DFT results

formula  space group  functional  result
tetragonal Ca2PtGa10  I4/mmm, no. 139  r2SCAN meta-GGA  ρ × λ (worst axis) 38.4 ×10⁻¹⁶ Ω m²
tetragonal HgBiSb  I4mm, no. 107  r2SCAN+rVV10  ρ × λ (worst axis) 24.8 ×10⁻¹⁶ Ω m²
NbB3  C2/c  r2SCAN meta-GGA  ρ × λ (worst axis) 18.8 ×10⁻¹⁶ Ω m²
orthorhombic Nb12ZnGa3  Pmmm, no. 47  r2SCAN meta-GGA  ρ × λ (worst axis) 10.3 ×10⁻¹⁶ Ω m²
orthorhombic Y6RuIn2  Pmm2, no. 25  r2SCAN meta-GGA  ρ × λ (worst axis) 72.5 ×10⁻¹⁶ Ω m²; spin polarisation of the current 1 %
hexagonal TiIrGa  P-62m, no. 189  r2SCAN meta-GGA  ρ × λ (worst axis) 115 ×10⁻¹⁶ Ω m²
Sr2PdIn6  P-3m1  r2SCAN meta-GGA  ρ × λ (worst axis) 17.4 ×10⁻¹⁶ Ω m²
CaLaPd2Pt6B2  P6/mmm  r2SCAN meta-GGA  ρ × λ (worst axis) 30.4 ×10⁻¹⁶ Ω m²